DFT results

With r2SCAN+rVV10, we obtain for a film of Pd(111) on corundum-type Al2O3(0001) an interfacial separation of 2.17 angstrom.
Calculations on Cs4RbH5 (R-3m) with r2SCAN+rVV10 yield a first-order pressure coefficient of the electronic gap of -115 meV/GPa, a calculated band gap volume deformation potential of 1.26 eV, a calculated derivative of the smallest direct gap with respect to ln V of 1.14 eV and a modulus of hydrostatic compression of 10.9 GPa.
With r2SCAN+U, we obtain for monoclinic Cu2K6O5 (C2/m) a volume per atom of 19.3 Å3/atom.
Calculations on chalcopyrite silver aluminum selenide (I-42d) with DFT-PBEsol yield a lowest zone-center optical phonon frequency (negative if imaginary) of 24.99 cm⁻¹.
With r2SCAN+rVV10, we obtain for monoclinic Hg2Mg8K47I63 (C2) a calculated bandgap energy of 1.66 eV.
With HSE06 + spin-orbit coupling, we obtain for holes in the valence band of orthorhombic BaGeN2 (Cmce) a Seebeck coefficient at 300 K and a carrier concentration of 1e+18 cm⁻³ of 578 μV/K, a Seebeck coefficient at 300 K and a carrier concentration of 1e+19 cm⁻³ of 381 μV/K, a Seebeck coefficient at 300 K and a carrier concentration of 1e+20 cm⁻³ of 195 μV/K and a Seebeck coefficient at 300 K and a carrier concentration of 1e+21 cm⁻³ of 69 μV/K.
Calculations on Ag2CdSnSe3S (Pc) (temperature: 300) with hybrid DFT (HSE06) yield a lattice thermal conductivity along the c axis at 300 K (BTE, HSE06) of 1.11 W/m-K.
Calculations on tetragonal GaZnAg2S4 (I-4) with DFT (r2SCAN) yield an orbital-resolved DOS at E_F for Ag 4d (eV⁻¹ per Ag atom) of 0.70, an orbital-resolved DOS at E_F for Zn 3d (eV⁻¹ per Zn atom) of 0.060, an orbital-resolved DOS at E_F for Ga 4s (eV⁻¹ per Ga atom) of 0.006, an orbital-resolved DOS at E_F for Ga 4p (eV⁻¹ per Ga atom) of 0.037 and an orbital-resolved DOS at E_F for S 3p (eV⁻¹ per S atom) of 0.98.
Calculations on trigonal AlMn2O6 (P-31m) with r2SCAN+U yield a per-atom electron population of the occupied Mn(3d) states of 4.8, an occupied Mn 3d band center relative to the Fermi level of -4.38 eV, a per-atom electron population of the occupied Al(3p) states of 0.6, an occupied Al 3p band center relative to the Fermi level of -4.87 eV, a per-atom electron population of the occupied O(2p) states of 4.9 and an occupied O 2p band center relative to the Fermi level of -3.37 eV.
Calculations on trigonal Ca2Au2PBi (P3m1) (at 4 gigapascals) with DFT-PBEsol yield a lowest zone-center optical phonon frequency (negative if imaginary) of 61.48 cm⁻¹.
Calculations on the cubic ZnPdRhY(110) surface (F-43m) (film 9.1 angstroms in thickness) with HLE17 (remark: doubtful) yield an electronic DOS in a window of about ±0.2 eV centered on the Fermi energy of 0.491 states/eV per atom.
Calculations on tetragonal Pt2BaAs2 (I4/mmm) with DFT-PBEsol yield a compression modulus of 100 GPa.